First-principles data

Formula & Symmetry & Functional & Result \\
\hline
PuCoAl & Amm2, No. 38 & DFT (r2SCAN) & Pu 6d partial density of states at the Fermi level per eV per Pu atom 0.29; Pu 5f partial density of states at the Fermi level per eV per Pu atom 0.99; Co 3d partial density of states at the Fermi level per eV per Co atom 0.48; Al 3p partial density of states at the Fermi level per eV per Al atom 0.18 \\
Ho$_{5}$Sb$_{3}$ & P6$_{3}$/mcm, No. 193 & r2SCAN+rVV10 & Ho 5d partial density of states at the Fermi level per eV per Ho atom 0.94; Sb 5s partial density of states at the Fermi level per eV per Sb atom 0.007; Sb 5p partial density of states at the Fermi level per eV per Sb atom 0.090 \\
Y4Si2C & C2/m & DFT (r2SCAN) & Y 4d partial density of states at the Fermi level per eV per Y atom 0.45; Si 3p partial density of states at the Fermi level per eV per Si atom 0.15; C 2p partial density of states at the Fermi level per eV per C atom 0.093 \\
LaY6Sc & P4/mmm & DFT (r2SCAN) & La 5d partial density of states at the Fermi level per eV per La atom 0.62; La 4f partial density of states at the Fermi level per eV per La atom 0.10; Y 4d partial density of states at the Fermi level per eV per Y atom 0.91; Sc 3d partial density of states at the Fermi level per eV per Sc atom 1.16 \\
CaScPd$_{6}$ & P4/mmm, No. 123 & DFT (r2SCAN) & Ca 3d partial density of states at the Fermi level per eV per Ca atom 0.35; Sc 3d partial density of states at the Fermi level per eV per Sc atom 0.51; Pd 4d partial density of states at the Fermi level per eV per Pd atom 0.60 \\
La$_{12}$Cu$_{5}$Bi & Immm, No. 71 & DFT (r2SCAN) & La 5d partial density of states at the Fermi level per eV per La atom 0.98; La 4f partial density of states at the Fermi level per eV per La atom 0.096; Cu 3d partial density of states at the Fermi level per eV per Cu atom 0.11; Bi 6s partial density of states at the Fermi level per eV per Bi atom 0.026; Bi 6p partial density of states at the Fermi level per eV per Bi atom 0.20 \\
Zr$_{2}$CoGa$_{3}$ & Cm, No. 8 & DFT (r2SCAN) & Zr 4d partial density of states at the Fermi level per eV per Zr atom 0.70; Co 3d partial density of states at the Fermi level per eV per Co atom 0.80; Ga 4s partial density of states at the Fermi level per eV per Ga atom 0.015; Ga 4p partial density of states at the Fermi level per eV per Ga atom 0.16 \\
silver zinc aluminum sulfide Ag₂ZnAlS₄ & No. 82 & DFT (r2SCAN) & Ag 4d partial density of states at the Fermi level per eV per Ag atom 0.79; Zn 3d partial density of states at the Fermi level per eV per Zn atom 0.067; Al 3p partial density of states at the Fermi level per eV per Al atom 0.052; S 3p partial density of states at the Fermi level per eV per S atom 1.10 \\
Ba$_{2}$CoPtN & P4/mmm, No. 123 & DFT (r2SCAN) & Ba 5d partial density of states at the Fermi level per eV per Ba atom 0.10; Co 3d partial density of states at the Fermi level per eV per Co atom 0.28; Pt 5d partial density of states at the Fermi level per eV per Pt atom 0.30; N 2p partial density of states at the Fermi level per eV per N atom 0.002 \\
Tl$_{4}$Pu$_{3}$ZrS$_{8}$ & R$\bar{3}$m, No. 166 & r2SCAN+rVV10 & Tl 6s partial density of states at the Fermi level per eV per Tl atom 0.004; Tl 6p partial density of states at the Fermi level per eV per Tl atom 0.059; Pu 6d partial density of states at the Fermi level per eV per Pu atom 0.25; Pu 5f partial density of states at the Fermi level per eV per Pu atom 1.81; Zr 4d partial density of states at the Fermi level per eV per Zr atom 0.56; S 3p partial density of states at the Fermi level per eV per S atom 0.042 \\
FeIrZn & Cmcm & DFT (r2SCAN) & Fe 3d partial density of states at the Fermi level per eV per Fe atom 0.73; Ir 5d partial density of states at the Fermi level per eV per Ir atom 0.34; Zn 3d partial density of states at the Fermi level per eV per Zn atom 0.011 \\
Rh$_{2}$PtGe$_{4}$ & C2/m, No. 12 & DFT (r2SCAN) & Rh 4d partial density of states at the Fermi level per eV per Rh atom 0.37; Pt 5d partial density of states at the Fermi level per eV per Pt atom 0.18; Ge 4s partial density of states at the Fermi level per eV per Ge atom 0.040; Ge 4p partial density of states at the Fermi level per eV per Ge atom 0.28 \\
LaYAu$_{2}$ & P4/mmm, No. 123 & DFT (r2SCAN) & La 5d partial density of states at the Fermi level per eV per La atom 1.07; La 4f partial density of states at the Fermi level per eV per La atom 0.11; Y 4d partial density of states at the Fermi level per eV per Y atom 0.65; Au 5d partial density of states at the Fermi level per eV per Au atom 0.075 \\
La$_{2}$NiZn & P2$_{1}$/m, No. 11 & DFT (r2SCAN) & La 5d partial density of states at the Fermi level per eV per La atom 0.90; La 4f partial density of states at the Fermi level per eV per La atom 0.083; Ni 3d partial density of states at the Fermi level per eV per Ni atom 0.24; Zn 3d partial density of states at the Fermi level per eV per Zn atom 0.010 \\
LaCo$_{5}$Ga$_{7}$ & Imm2, No. 44 & DFT (r2SCAN) & La 5d partial density of states at the Fermi level per eV per La atom 0.32; La 4f partial density of states at the Fermi level per eV per La atom 0.062; Co 3d partial density of states at the Fermi level per eV per Co atom 0.64; Ga 4s partial density of states at the Fermi level per eV per Ga atom 0.031; Ga 4p partial density of states at the Fermi level per eV per Ga atom 0.16 \\
Sr$_{2}$Pd$_{3}$ZnAs$_{4}$ & P$\bar{4}$m2, No. 115 & DFT (r2SCAN) & Sr 4d partial density of states at the Fermi level per eV per Sr atom 0.15; Pd 4d partial density of states at the Fermi level per eV per Pd atom 0.26; Zn 3d partial density of states at the Fermi level per eV per Zn atom 0.009; As 4s partial density of states at the Fermi level per eV per As atom 0.026; As 4p partial density of states at the Fermi level per eV per As atom 0.33 \\